Calculated properties

We ran GFN1-xTB (tight binding) on STi2 (space group No. 194) (remark: without LO-TO splitting) and found that its highest-frequency Γ mode without LO–TO splitting is 312 cm⁻¹.
When Ag2FeS4Sn (space group No. 121) is calculated with r²SCAN (remark: without LO-TO splitting), the highest-frequency Γ mode without LO–TO splitting is 318 cm⁻¹.
We ran PBEsol on CdGa2SnAs4 (space group I-42m) (remark: without LO-TO splitting) and found that its highest-frequency Γ mode without LO–TO splitting is 240 cm⁻¹.
We ran PBEsol on Ag2HgPbTe4 (space group No. 121) (remark: without LO-TO splitting) and found that its highest-frequency Γ mode without LO–TO splitting is 147 cm⁻¹.
When ordered Rb0.5K0.5HgAs (space group No. 164) is calculated with r²SCAN+rVV10 (remark: without LO-TO splitting), the highest-frequency Γ mode without LO–TO splitting is 153 cm⁻¹.
We ran HSE06 on ordered Hf0.5Zr0.5GeO4 (space group No. 8) (constrained to the HfTiGe2O8 lattice) (remark: without LO-TO splitting) and found that its highest-frequency Γ mode without LO–TO splitting is 861 cm⁻¹.
We ran HSE06 on Ta6WPt (space group I4/mmm) (remark: without LO-TO splitting) and found that its highest-frequency Γ mode without LO–TO splitting is 197 cm⁻¹.
We ran r²SCAN on GaIn2Na3O6 (space group No. 162) (remark: without LO-TO splitting) and found that its highest-frequency Γ mode without LO–TO splitting is 530 cm⁻¹.